First-principles data

Zr2GaSb3 in P-4m2, no. 115; DFT-r2SCAN; volume 23 Å³ per atom
MgZn5S3Se3 in P3m1, no. 156; WC; volume 21 Å³ per atom
Na2Tl3GaBr6 in C2/m, no. 12; r²SCAN+rVV10; volume 31 Å³ per atom
BaSrIn4O8 in Pm, no. 6; MACE-MPA-0 (machine-learned potential); volume 16 Å³ per atom